Calculated properties

W61Si39 metallic glass (at.%) | r²SCAN (remark: a learned potential made the glass) | density: 13.719 g/cm³ | mean coordination: 12.143 | mean bond length: 2.770 Å | formation energy: 0.122 eV/atom
K2MgZn2Se4 (space group C2/m) | r²SCAN+rVV10 | elastic constant (C46): 3.2 GPa
Ba2GaSe3 (space group C2/m) | r²SCAN | formation energy: -1.79 eV/atom
Ca4Ta2O9 (space group P63/m) | r²SCAN | distance to the next valence band: 0.00 eV
Au2Zn4Sn (space group P42/mnm) | r²SCAN | colour CIELAB (L*): 90 | colour CIELAB (a*): 0.00 | colour CIELAB (b*): 2 | colour CIELAB (C*): 2
Ba2Pt4Ga3Bi (space group P-4m2) | r²SCAN | unscreened plasma energy of free electrons: 3.97 eV | least unscreened plasma energy over polarisations: 2.04 eV | lowest plasmon: 11.76 eV | plasmonic quality −ε1/ε2 at 633 nm: 0.74 | sunlight absorbed by an opaque piece: 37 % | daylight through a 10 nm film: 32 %
Ca4Ni2RhC5 (space group C2/m) | r²SCAN | interband ε2 (0.5 eV): 4.8 | interband ε2 (0.75 eV): 10 | interband ε2 (1 eV): 7.4 | interband ε2 (1.25 eV): 10 | interband ε2 (1.5 eV): 9.5 | interband ε2 (2 eV): 12
CsKPuCl6 (space group P-31c) | r²SCAN+rVV10 | volume: 37.1 Å³/atom
Ag13Au2 (space group P-1) | r²SCAN | plasma frequency: 7.47 eV | rms Fermi velocity: 12.0 ×10⁵ m/s | resistivity times mean free path: 11.1 ×10⁻¹⁶ Ω m² | lowest plasma frequency: 7.07 eV | highest plasma frequency: 7.77 eV | resistivity times mean free path along best axis: 10.3 ×10⁻¹⁶ Ω m²
A-type Y2O3 (space group P-3m1), C atom occupying an O lattice site, site 1a at 0 0 0 | r²SCAN with HSE06 band edges (remark: further charges may be stable) | zero phonon line (electron capture at charge 0): 3.01 eV | relaxation energy (electron capture at charge 0): 0.92 eV | mean phonon energy (electron capture at charge 0): 52 meV | lower bound on the Huang Rhys factor (electron capture at charge 0): 17.7 | classical barrier to nonradiative capture (electron capture at charge 0): 1.19 eV | emission peak if radiative (electron capture at charge 0): 2.09 eV
Bi2WO6 (space group Pca21), interstitial H | DD-RSH-CAM (remark: further charges may be stable) | transition level above valence band (+1/-1): 3.34 eV | transition level below conduction band (+1/-1): 0.61 eV
anatase TiO2, -1% biaxial strain in the (100) plane | r²SCAN | lattice constant c: 9.495 Å | density: 3.905 g/cm³ | mean distance to the nearest neighbour: 1.927 Å | shortest distance from Ti to its first shell of neighbours: 1.918 Å | longest distance from Ti to its first shell of neighbours: 1.998 Å | strain normal to the (100) plane: 0.804 % [observed: unstrained TiO2 (anatase, I41/amd): a = 3.784, c = 9.507 Å, density 3877 kg/m³, or 3.877 g/cm³ (calculated from lattice parameters)]
Ba2Ca3InAl5 (space group P-6m2) | r²SCAN | formation energy: -0.37 eV/atom
Pt3AlNi4 (space group Pmm2) | HSE (remark: doubtful) | volume: 13.3 Å³/atom
MgIrZn (space group I4mm) | MS-B86bl | calculated band gap: 0.00 eV
La2Au2Al3 (space group C2/m) | r²SCAN | mean Bader basin volume (La): 22.9 Å³ | mean Bader basin volume (Au): 30.5 Å³ | mean Bader basin volume (Al): 16.2 Å³